Simulation summary

When full-Heusler Co₂FeAl is calculated with PBEsol, the total magnetic moment is 4.93 μB/formula unit.